Calculated properties

With HSE, we obtain for the (10-12) face of CaPtF6 in P-31c, No. 163 (2 F termination above 2 F, from the bulk band edges) a conduction band minimum below the vacuum level of 5.0 eV.